Computed values

Q: What does r²SCAN, harmonic give for La₅Se₄I (R3̄m, #166)?
A: The maximum phonon energy ħω_max (r²SCAN) is 185 cm-1, the DFT (r2SCAN) frequency of the lowest-lying period-doubling lattice mode (imaginary taken as negative) is 23 cm-1 and the r2SCAN upper-to-lower edge frequency ratio of the lowest phonon band gap (1 if no gap) is 1.247.

Task: estimate the DFT-r2SCAN result for Sr₂CaAg (Pnma, #62).
Answer: modulus of elasticity in shear 8.7 GPa, Young's modulus E 22.7 GPa, Poisson's ratio 0.30, D_calc 3.33 g/cm³, B 19.1 GPa and elastic anisotropy index Aᵁ 0.65

Task: estimate the r²SCAN+rVV10 result for BaAl₂Te₂Se₂ (Cccm, #66) (evaluated at temperature T = 600 K).
Answer: 50% thermal conductivity accumulation frequency at 100 nm grain size 39 cm-1 and 90% thermal conductivity accumulation frequency at 100 nm grain size 317 cm-1

Q: What does r²SCAN+rVV10 with HSE06 band edges give for a H interstitial in Mg₂BrCl₃ (R3̄m, #166)?
A: The (+1/0) CTL above the VBM is 3.69 eV, the (+1/0) CTL below the CBM is 2.83 eV, the (0/-1) CTL above the VBM is 3.90 eV and the (0/-1) CTL below the CBM is 2.62 eV.